LiBi(CO3)2 (space group C2) by HSE06 -> formation energy from the elements -1.51 eV per atom